Computed values

## Ba2SrWN4 (barium strontium tungsten nitride) (Pmn21)
r2SCAN results
m_e*: 1.10 m_e

## Hf2Os4AlSb (hafnium osmium aluminum antimonide) (P4/mmm)
r2SCAN results
heat of formation: -0.45 eV/atom

## intermetallic Ta4Mn (I4/m)
HSE06 results
elastic constant C33: 328.8 GPa
elastic constant C44: 86.68 GPa
Poisson's ratio ν_H in the Hill approximation: 0.330
polycrystalline longitudinal sound velocity: 4.595 km s⁻¹
polycrystalline shear wave velocity: 2.313 km s⁻¹
θ_D^el: 302.4 K

## Bi2ScAlO6 (bismuth scandium aluminum oxide) (R3), biaxially strained by +0.75% in the (0001) plane
PET-OMAD-S (machine-learned potential) results
strain energy E_s: 1.283 meV per atom
mean in-plane stress σ_∥ (positive = tensile): 2.269 GPa

## BaCuTeF (P4/nmm)
HSE06+SOC results
intrinsic Seebeck coefficient at 900 K with DOS scattering: -773 μV/K

## Sc2OI3 (C2/m)
r²SCAN+rVV10 shifted to the HSE06 gap results
computed excess of the optical onset over the energy gap: 0.43 eV
energy at which direct absorption first reaches 10 per micrometre: 1.57 eV
direct contribution to the absorption coefficient at 589 nm: 2.9 per μm
theoretical maximum power conversion efficiency of a 0.5 μm thick solar cell from direct absorption: 17.3 %

## intermetallic HfTi2Al5 (I4/mmm)
r2SCAN results
elastic constant C11: 203 GPa
elastic constant C12: 83.3 GPa
elastic constant C13: 68.1 GPa
elastic constant C33: 215 GPa
elastic constant C44: 107 GPa
elastic constant C66: 92.8 GPa

## Ca2MgAu3Ge4 (calcium magnesium gold germanide) (P-4m2)
r2SCAN results
orbital-resolved DOS at E_F for Ca 3d (eV⁻¹ per Ca atom): 0.19
orbital-resolved DOS at E_F for Au 5d (eV⁻¹ per Au atom): 0.12
orbital-resolved DOS at E_F for Ge 4s (eV⁻¹ per Ge atom): 0.047
orbital-resolved DOS at E_F for Ge 4p (eV⁻¹ per Ge atom): 0.45